When GaSi2O4(AsO4) (space group No. 145) is calculated with derived from HSE06, and from the study of self-trapping (r²SCAN+rVV10, with the carrier's self-interaction removed), with any spin-orbit correction, the theoretical Eg (incl. any SOC shift) − STH level depth is 3.12 eV. We ran derived from HSE06, and from the study of self-trapping (r²SCAN, with the carrier's self-interaction removed), with any spin-orbit correction on LiNbO3-type ZnGeO3 and found that its theoretical Eg (incl. any SOC shift) − STH level depth is 2.60 eV. We ran derived from HSE06, and from the study of self-trapping (r²SCAN, with the carrier's self-interaction removed), with any spin-orbit correction on SrCaO(O2) (space group P4/nmm) and found that its theoretical Eg (incl. any SOC shift) − STH level depth is 2.77 eV.